First-principles data

Compound, Symmetry, Method, Remark, Net magnetic moment [μB/formula unit]
SnLiP, R3m, r2SCAN meta-GGA, -, 0.00
Ge2Se3, P21/c, r2SCAN meta-GGA, -, 0.00
MoV2NbSe6, R3, r2SCAN meta-GGA, doubtful; another spin order may be lower, 2.84
GdGeO, C2/m, DFT (PBEsol), -, 0.00
Ti2FeVMn4N2, I4/mmm, DFT (PBEsol), doubtful; another spin order may be lower, 1.33
Lu2CaSrO5, Cmcm, r2SCAN meta-GGA, -, 0.00
CdIrF6, R-3, DFT (PBEsol), -, 1.00
elpasolite LaNaCs2I6, -, r2SCAN+rVV10, -, 0.00
Ba4O3, R-3m, rev-vdW-DF2, -, 0.00
ZrHS, P4/nmm, r2SCAN meta-GGA, -, 0.00
Cu19Ca2Li8, P-3m1, r2SCAN+rVV10, -, 0.00
Co7Si, Fm-3m, r2SCAN meta-GGA, -, 11.51